Simulation summary

crystal	symmetry	system	functional	result
In3GaO6	Ia-3	interstitial Zn	the study of a defect (r2SCAN, against HSE06's band edges)	defect formation energy for a midgap Fermi level, minimized over the allowed atomic chemical potentials 0.18 eV; energy to form the interstitial from its elemental reservoir at a mid-gap Fermi level -0.39 eV
monoclinic Cu2ZnIn2S5	Cm	As dopant on a S site (As_S)	the study of a defect (r2SCAN, against HSE06's band edges)	defect formation energy for a midgap Fermi level, minimized over the allowed atomic chemical potentials 0.76 eV
Al2O3	Pbcn	Co on Al's site	the study of a defect (r2SCAN, against HSE06's band edges)	defect formation energy for a midgap Fermi level, minimized over the allowed atomic chemical potentials 0.65 eV
orthorhombic perovskite barium metatitanate	-	Ag interstitial (Ag_i)	the study of a defect (r2SCAN, against HSE06's band edges)	defect formation energy for a midgap Fermi level, minimized over the allowed atomic chemical potentials 5.61 eV
Zn3WN4	Pmn21	Sn on W's site	the study of a defect (r2SCAN, against HSE06's band edges, with one trapped carrier's self-interaction removed)	defect formation energy for a midgap Fermi level, minimized over the allowed atomic chemical potentials 3.63 eV; defect formation energy at mid-gap on the lowest-energy site under the most favorable growth conditions 3.63 eV